Calculated properties

According to r2SCAN with HSE06's shift, Ge0.27Te0.38S0.35 glass (remark: a learned potential made the glass; this method failed a lab check: Tauc gap, between like materials) has a calculated Tauc bandgap E_g of 0.841 eV.

At the DFT (r2SCAN) level, AgCuF3 (No. 15) shows a m_e* (⊥ bc) of 2.4 m0, an effective electron mass in the b direction of 11 m0 and an electron effective mass along the c axis of 12 m0.

According to HISS, cadmium hexafluorozirconate (CdZrF6) (No. 225) (at 16 GPa) has a calculated electronic band gap of 9.01 eV.

At the DFT (r2SCAN) level, TiNi5Zn4 (P4/mmm) shows a magnetization M of 0.00 μB per atom.

According to hybrid DFT (HSE06), C3H2N2O3 (No. 14) has a calculated electronic band gap of 4.32 eV.

At the DFT (r2SCAN) level, Sr2CaPt9 (No. 166) shows an avg. Im ε_inter for λ from 800 to 2500 nm of 46.

At the DFT (r2SCAN) level, a Ba3SrIrO6(11-20) slab (No. 167) (top layer 2 Ba, then 2 O) shows a magnetization integrated within the sphere around each topmost Ir atom of 0.45 Bohr magnetons.

According to r2SCAN+rVV10, RhSeF (No. 12) (at 300 K) has a third-order force as a percentage of the second-order force for classical thermal displacements of 16, a percent 4-phonon contribution to τ⁻¹ of heat-carrying phonons of 5 and a percentage contribution of tunneling to thermal conductivity of 1.

At the DFT (r2SCAN) level, defect chalcopyrite CdAl2Te4 shows a density of 4.85 g/cm3, an energy relative to the most stable decomposition products of -22 meV atom⁻¹ and a cohesive energy E_c of 3.06 eV atom⁻¹. As measured, it has a density of 5.1 g/cm³ (defect chalcopyrite, structure uncertain).

According to hybrid DFT (HSE06), Y on Cd's site in CdInSbTe (R3m) has an ε(0/+1) − E_v of 0.81 eV and a donor ionization energy (0/+1) of 0.00 eV.

At the DFT (r2SCAN) level, a CuAl2Si2As5(1-30) slab (No. 1) (remark: may be polar) shows a γ_surf of 0.83 J m⁻².

At the DFT (r2SCAN) level, Sr3Cu4Au2 (No. 12) shows a volume-normalised absorption cross-section of a small spherical particle in water over 400–700 nm of 24 μm²/μm³ and a volume-normalised absorption cross-section of a small spherical particle in water over 700–1350 nm of 11 μm²/μm³.

According to DFT (r2SCAN), CaEuRh2Sn4 (Amm2) has a Eu-projected spin moment magnitude from a calculation with spin-orbit coupling of 6.72 Bohr magnetons.

At the r2SCAN+rVV10 level, indium trichloride (InCl3) (No. 12) (at 300 K) shows a v_median of heat carriers along the axis of largest κ of 1.6 km/s and a median τ_ph (heat carriers, highest-κ direction) of 11 ps.

According to PBEsol, with HSE06's band energies, zinc dihydride (ZnH2) (No. 136) (carriers: electrons) has an electron mobility μ_e along the most favorable axis, from full electron–phonon matrix elements of 1400 cm²/Vs, a basal-plane electron mobility (tetragonal, trigonal or hexagonal crystal) of 690 cm²/Vs, a c-axis electron mobility (tetragonal, trigonal or hexagonal) of 1400 cm²/Vs, an electron weighted mobility μ_w (mobility × DOS mass^(3/2)) of 390 cm²/Vs, an electron transport relaxation time τ_e of 150 fs and a magnitude of the Seebeck coefficient at an electron concentration of 10¹⁸ cm⁻³ in that model of 370 μV K⁻¹.

According to r2SCAN+U, FrFe(SeO4)2 (No. 148) has an EFG V_zz (Fr) of 14.0 ×10²¹ V/m², an asymmetry parameter η of the Fr EFG tensor of 0.00, an EFG V_zz (Fe) of -0.27 ×10²¹ V/m², an asymmetry parameter η of the Fe EFG tensor of 0.06, an EFG V_zz (Se) of -5.92 ×10²¹ V/m² and an asymmetry parameter η of the Se EFG tensor of 0.00.

According to DFT (r2SCAN), LaNd5N6 (No. 12) has a n(La 5d) per atom summed over filled states of 1.5, a mean energy of the filled lanthanum 5d states measured from the valence band edge of -1.62 eV, a n(La 4f) per atom summed over filled states of 0.2, a mean energy of the filled lanthanum 4f states measured from the valence band edge of -1.16 eV, a n(Nd 5d) per atom summed over filled states of 1.6 and a mean energy of the filled neodymium 5d states measured from the valence band edge of -1.64 eV.

According to DFT (r2SCAN), YNi2As2 (No. 139) has an avg. Im ε_inter for λ from 800 to 2500 nm of 34.

According to hybrid DFT (HSE06), a Sr2Zr7O16(0001) slab (No. 148) (top layer 3 O, then 3 Zr, from the bulk band edges) has a surface ionization potential (IP) of 7.49 eV.

According to DFT (r2SCAN), HfVSn4 (No. 140) has an EFG V_zz (Hf) of -27.0 ×10²¹ V/m², an asymmetry parameter η of the Hf EFG tensor of 0.00, a Hf quadrupolar coupling magnitude of 2201 MHz, a highest zero-field quadrupole resonance frequency of the Hf nuclei of 472 MHz, an EFG V_zz (V) of -2.43 ×10²¹ V/m² and an asymmetry parameter η of the V EFG tensor of 0.00.

At the hybrid DFT (HSE06) level, La4BiCl5 (No. 12) shows a maximum magnitude of the atomic-sphere moment μ(La) of 0.21 Bohr magnetons.

According to hybrid DFT (HSE06), BiCuTe2 (No. 156) has a calculated smallest valence-to-conduction band separation at the same k-point of 1.08 eV, a density of 7.37 g/cm3 and an energy relative to the most stable decomposition products of 11 meV atom⁻¹.

According to hybrid DFT (HSE06), ZnCoF5 (No. 15) has a calculated electronic band gap of 3.90 eV.

According to DFT (r2SCAN), the (110) surface of Sr2HgAsSb (Cmc21) (8.8 Å film) has a surface ionization potential (IP) of 2.96 eV.